DFT results

| compound | symmetry | functional | remark | result |
|---|---|---|---|---|
| BiP2O6F | P2_1/c | r2SCAN+rVV10 | - | conventional cell volume (Z = 4) 515.6 Å³ |
| InGaAlSb3 | P3m1 | GGA-PBEsol | - | conventional cell volume (6 atoms) 184.4 Å³ |
| KAlGeO4 | Cc | GGA-PBE | - | conventional cell volume 441.8 Å³; number of atoms in the cell 28 |
| CFN | Imm2 | rVV10 | doubtful: two programs disagree under rVV10 | conventional cell volume 94.91 Å³; number of formula units Z 2 |
| Zr3CoSi2 | Pnma | r²SCAN | - | conventional cell volume 426.0 Å³; number of atoms in the cell 24 |
| Pt4SeS3 | P-4m2 | r²SCAN | - | conventional cell volume 155.0 Å³; number of formula units Z 1 |
| ordered Sn0.625Si0.25Ge0.125 | I-42m | PET-MAD-S 1.6 (machine-learned potential) | - | conventional cell volume 474.3 Å³; number of atoms in the cell 16 |
| Hf2TaRu | P4/mmm | GGA-PBEsol | - | conventional cell volume 71.79 Å³; number of atoms in the cell 4 |
| La4YSe5 | I4/mmm | GGA-PBEsol | - | conventional cell volume (20 atoms) 529.3 Å³ |
| AgSn2Bi | P2_1/m | GGA-PBEsol | - | conventional cell volume (8 atoms) 200.2 Å³ |
| In3Ga2AlN6 | P3m1 | GFN1-xTB (tight binding) | - | conventional cell volume 179.4 Å³; number of atoms in the cell 12 |
| BaIrPtS6 | P312 | GGA-PBEsol | - | conventional cell volume 221.6 Å³; number of atoms in the cell 9 |